Computed values

formula, space group, functional, remark, result
Li2S, P63/mmc, r²SCAN, -, total magnetic moment 0.00 μB per formula unit
CaGa2P2, P63/mmc, r²SCAN, -, total spin moment 0.00 μB/formula unit
GdFe3(BO3)4, R32, PBEsol, in its own antiferromagnetic order, magnetic moment 0.00 μB per formula unit
LiCuMgSnS4, Pc, HSE06, -, net magnetic moment 0.00 μB per formula unit
Fe6BSiGe, P-6, LDA, another spin order may be lower, magnetic moment per formula unit 12.15 μB
FeCr2S2Se2, C2/m, revPBE, another spin order may be lower, net magnetic moment 2.04 μB/formula unit
Mg5CuO6, P2/m, PBE, another spin order may be lower, total magnetic moment per formula unit 1.00 μB
ScCoAlSi, Cmc21, r²SCAN, -, total spin moment 0.00 μB/formula unit
Sn3VS2Se6, P3m1, HSE06, another spin order may be lower, total magnetic moment per formula unit 1.00 μB
MgTh2N2S2, R-3m, r²SCAN, -, total spin moment 0.00 μB/formula unit
La2Tb3Mg3, Pn-3m, PBE, 4f moments left out, magnetic moment per formula unit 0.00 μB
BaFe2TiO6, C2/m, r2SCAN+U, -, magnetic moment per formula unit 0.00 μB
SrCa(O2)(OH)2, P-1, r²SCAN, -, total spin moment 0.00 μB/formula unit
KLiHfTe3, Cmcm, r²SCAN, -, total magnetic moment 0.00 μB per formula unit
HfIr3, P63/mmc, r²SCAN, -, magnetic moment 0.00 μB/formula unit
Ni6SiAs2, P-62m, PBE, -, net magnetisation per formula unit 0.00 μB
LaCo2In2B, P4/mmm, SOGGA, another spin order may be lower, net magnetisation per formula unit 1.40 μB
MoNi20Zn2B6, Fm-3m, r²SCAN, -, magnetic moment per formula unit 0.00 μB
Sr6NiIn2, P-62m, PBEsol, -, magnetic moment per formula unit 0.00 μB
Ni2AuCu, Cmmm, r²SCAN, another spin order may be lower, magnetic moment 1.17 μB per formula unit
LaYSi4, P6/mmm, r²SCAN, -, total magnetic moment 0.00 μB/formula unit
LiMgAs, F-43m, HSEsol, -, net magnetic moment 0.00 μB/formula unit
Ti3Ni16Ru4P6, I4mm, r²SCAN, -, net magnetic moment 0.00 μB/formula unit
NaLuCr2O8, I-4m2, r²SCAN, -, magnetic moment 0.00 μB per formula unit